Calculated properties

We ran r2SCAN on PdIrNi2 (R-3m) and found that its small-sphere absorption in water over the 400–700 nm range is 11 μm²/μm³ and its small-sphere absorption in water over the 700–1350 nm range is 2.4 μm²/μm³.
When anti-Ruddlesden-Popper Ca4Sb2O (I4/mmm) is calculated with r²SCAN+rVV10, the G is 38 GPa and the E-modulus is 93 GPa.
When perovskite FeTiO3 (Pnma) is calculated with HSE06, the high-frequency relative permittivity is 6.11, the refractive index is 2.47, the n_max − n_min is 0.022, the reflectivity below the band gap is 0.180 and the high-frequency polarizability α_∞ is 7.63 Å³ per formula unit. As measured, FeTiO3 (ilmenite, R-3) has a refractive index of 2.7 (at 589 nm, in the basal plane).
When AlZn2Zr3 (P4/mmm) is calculated with r2SCAN, the interband contribution to ε_2 at 0.5 eV is 62, the interband contribution to ε_2 at 0.75 eV is 45, the interband contribution to ε_2 at 1 eV is 29, the interband contribution to ε_2 at 1.25 eV is 25, the interband contribution to ε_2 at 1.5 eV is 24 and the interband contribution to ε_2 at 2 eV is 19.
When Sc5RbTe8 (C2/m) is calculated with r²SCAN and r²SCAN+rVV10, the ε_s is 19.2.
We ran r2SCAN on NbTaAs2 (Imm2) and found that its mean atomic volume is 17.5 Å3/atom.
When C10H14B2CdCl4N2O4 (P-1) is calculated with HSE06, the theoretical minimum direct band gap is 4.12 eV and the theoretical band-gap energy (incl. SOC) is 4.12 eV.
We ran r2SCAN on Np3GaRb2O12 (R-3m) and found that its magnetic moment is 0.00 μB per atom.
We ran rev-vdW-DF2 on SnMoZrSe6 (P3m1) and found that its enthalpy of formation is -0.64 eV atom⁻¹.
When RhNi3 (P6_3/mmc) is calculated with r2SCAN, the mean atomic volume is 11.5 Å3/atom.
We ran r²SCAN+U+rVV10 shifted to the HSE06 gap on Cr2NaCs3Cl9 (P-3m1) and found that its refractive index n (λ → ∞) is 2.61, its high-frequency relative permittivity is 6.84, its index of refraction at 589 nm is 1.57, its Δn(λ → ∞) is 1.494, its birefringence value (Δn) at λ = 589 nm is 0.785 and its direct absorption onset at α = 1 μm⁻¹ is 0.50 eV.
We ran r2SCAN on Lu2Zr2O7 (C2/m) and found that its distance between the nearest zirconium and oxygen atoms is 1.94 Å and its distance between the nearest lutetium and oxygen atoms is 2.16 Å.
When HfTa4 (C2/m) is calculated with MACE-MPA-0 (machine-learned potential), the mean atomic volume is 19.0 Å3/atom.
When BaSrZnP2 (Cmc21) (at 300 K) is calculated with r²SCAN+rVV10, the phonon frequency below which 50% of the heat is carried for a grain size of 100 nm is 51 cm⁻¹ and the phonon frequency below which 90% of the heat is carried for a grain size of 100 nm is 149 cm⁻¹.
When Al2Fe3W (P4/mmm) is calculated with r2SCAN, the electric field gradient V_zz at W is 9.08 ×10²¹ V/m², the asymmetry parameter η of the W EFG tensor is 0.00, the electric field gradient V_zz at Al is -0.41 ×10²¹ V/m², the asymmetry parameter η of the Al EFG tensor is 0.00, the Al quadrupolar coupling magnitude is 1.45 MHz and the position of the highest-frequency peak in the aluminum NQR spectrum is 0.436 MHz.
When Pd(111)/MgTiO3(0001) is calculated with r²SCAN+rVV10 (remark: this method failed a lab check: a work of adhesion's change between two substrates), the work of interfacial separation per unit area is 1.00 J/m2, the effective work of adhesion min(W_sep, 2γ_metal) is 1.00 J/m2 and the Young contact angle θ_Y is 118 deg.
When a-(In2O3)0.32(ZnO)0.327(SiO2)0.313(Ga2O3)0.041 is calculated with r²SCAN with HSE06's shift (remark: a learned potential made the glass), the index of refraction at 633 nm is 1.907.
We ran r²SCAN+rVV10 on the 119Sn Mössbauer spectrum of ZrSnSe3S (Pmn21) and found that its tin isomer shift referenced to SnO2 or CaSnO3 is 1.41 mm/s, its Sn quadrupole splitting is -0.55 mm/s, its electric field gradient V_zz at Sn is 6.66 ×10²¹ V/m² and its asymmetry parameter η of the Sn EFG tensor is 0.02.
When NpK5O5 (C2) is calculated with r2SCAN, the E_hull is 42 meV/atom, the cohesive energy E_c is 4.19 eV atom⁻¹, the ρ is 3.88 g/cc and the E_form (SOC) is -2.132 eV atom⁻¹.
When a Ge-for-As substitution in SnSr3As4 (Pnma) (defect on 8d at 0.13, 0.53, 0.96, under the growth conditions where it forms most easily) is calculated with r²SCAN+rVV10 with HSE06 band edges, the formation energy in the +1 charge state with the Fermi level at the valence band maximum is 1.12 eV, the formation energy in the 0 charge state with the Fermi level at the valence band maximum is 1.17 eV and the formation energy in the -1 charge state with the Fermi level at the valence band maximum is 1.45 eV.
We ran r2SCAN on InPtRu2Sc4 (R-3m) and found that its unscreened intraband plasma energy is 3.65 eV, its lowest bare plasma energy over all polarisations is 3.43 eV, its lowest plasmon energy is 12.88 eV, its plasmonic quality factor −ε_1/ε_2 at 633 nm is 0.05, its solar absorptivity of the opaque material is 42 % and its luminous transmittance of a 10 nm thick film is 36 %.
When Cmcm YGe3(001) on P63/mmc AuSn(10-10) is calculated with r²SCAN+rVV10, the interface separation energy is 1.39 J/m2, the shortest interatomic distance across the interface is 2.52 Å and the work function of YGe3 minus that of AuSn is -0.407 eV.
When PbCdSSe (R3m) is calculated with PET-OMat-S (machine-learned potential), the enthalpy of formation is -0.49 eV atom⁻¹.
When a neutral Cr-on-Co antisite in Mg2CrCo3S8 (R-3m) (28-atom cell) is calculated with PBEsol (remark: not the ground state), the total spin moment m_s of the cell is 9 μ_B and the largest local spin magnetic moment μ_spin is 2.671 μ_B.